| formula | space group | functional | result |
|---|---|---|---|
| orthorhombic InAg$_{2}$Cs | Pmmn, orthorhombic | r2SCAN | cell volume V (8 atoms) 271.0 Å³ |
| monoclinic ReWS$_{4}$ | Cm, monoclinic | PBE+D3(BJ) | unit cell volume (Z = 2) 206.3 Å³; volume per atom 17.19 Å³ |
| cubic InAu$_{3}$ | Pm$\bar{3}$m, cubic | r2SCAN | unit cell volume 73.60 Å³; number of atoms in the cell 4; volume per atom 18.40 Å³ |
| tetragonal TaRbCs$_{2}$O$_{8}$ | I$\bar{4}$2m, tetragonal | MACE-MPA-0 (machine-learned potential) | conventional cell volume (24 atoms) 469.1 Å³ |
| orthorhombic Ta$_{2}$Hf$_{2}$CN | Cmmm, orthorhombic | r2SCAN+SOC | unit-cell volume 176.2 Å³; number of atoms in the cell 12 |
| cubic SnIrTiLi | F$\bar{4}$3m, cubic | PET-OMAD-S (machine-learned potential) | unit cell volume 243.6 Å³; number of atoms in the cell 16 |
| orthorhombic InRb$_{2}$P | Amm2, orthorhombic | r2SCAN+rVV10 | cell volume 296.2 Å³; number of atoms in the cell 8; volume per atom 37.02 Å³ |
| tetragonal ordered W$_{0.5}$Mo$_{0.5}$S$_{3}$ | P4mm, tetragonal | PBE | volume of the unit cell (8 atoms) 236.3 Å³; volume per atom 29.54 Å³ |
| hexagonal PbAuSm | P6$_{3}$/mmc, hexagonal | r2SCAN | volume of the unit cell 153.2 Å³; number of formula units Z 2; volume per atom 25.54 Å³ |
| rock-salt ScC | Fm-3m | r2SCAN | unit-cell volume 102.4 Å³; number of atoms in the cell 8 |
| monoclinic Mo$_{2}$WTa$_{2}$ | Cm, monoclinic | EAM (force field) | unit cell volume (Z = 2) 165.3 Å³ |
| rhombohedral Al$_{2}$Y$_{2}$Se | R$\bar{3}$m, rhombohedral | r2SCAN | volume of the unit cell (hexagonal axes) 348.8 Å³; number of atoms in the cell 15; volume per atom 23.26 Å³ |
| tetragonal PtCo$_{8}$ | I4/mmm, tetragonal | r2SCAN | cell volume V (Z = 2) 206.1 Å³ |
| monoclinic ordered Sc$_{0.875}$Al$_{0.125}$N | P2/m, monoclinic | PBE | conventional cell volume 178.9 Å³; number of atoms in the cell 16 |
| orthorhombic SnY$_{2}$Se$_{4}$ | Cmcm, orthorhombic | r2SCAN+rVV10 | volume of the conventional unit cell 763.8 Å³; number of formula units Z 4 |
| monoclinic Y$_{2}$CaSe$_{4}$ | P2/m, monoclinic | PET-OMat-S (machine-learned potential) | volume of the conventional unit cell 201.3 Å³; number of atoms in the cell 7 |